DFT results

r2SCAN+rVV10 run on C20H18 (space group P-1) finished: Bader volume averaged over C sites = 10.4 Å3, Bader volume averaged over H sites = 6.8 Å3
r²SCAN run on FePdP6 (space group C2/m) finished: solar absorptance αs (opaque) = 54 %, visible light transmittance of a 10 nm film = 21 %, width of the hyperbolic region = 0.00 eV, mean imaginary dielectric constant ε₂ due to interband transitions at wavelengths of 800 to 2500 nm = 3.8
r2SCAN+rVV10 run on Ba2ThS6 (space group P42/nmc) finished: VB1–VB2 splitting = 0.00 eV
r²SCAN run on CaYPtAu (space group Amm2) finished: electric field gradient (EFG) Vzz at calcium nuclei = 0.70 ×10²¹ V/m², asymmetry parameter of the electric field gradient at Ca = 0.17, absolute value of the nuclear quadrupole coupling constant of calcium = 0.691 MHz, highest zero-field quadrupole resonance frequency of the Ca nuclei = 0.148 MHz, electric field gradient (EFG) Vzz at yttrium nuclei = -3.43 ×10²¹ V/m², asymmetry parameter of the electric field gradient at Y = 0.91